{"compound": "KRu11O44(IO3)", "space_group": "P1", "method": "optB86b-vdW", "cell volume [Å³]": 952.8, "number of formula units Z": 1}
{"compound": "CuAu3", "space_group": "Pm-3m", "method": "LDA", "cell volume (4 atoms) [Å³]": 61.40}
{"compound": "α-TiNBr", "space_group": "Pmmn", "method": "r²SCAN+D4", "cell volume [Å³]": 110.7, "number of formula units Z": 2}
{"compound": "scandium vanadium oxide ScV3O6", "space_group": "R3", "method": "PBEsol", "cell volume (hexagonal axes) [Å³]": 305.5, "number of formula units Z": 3, "volume per atom [Å³]": 10.18}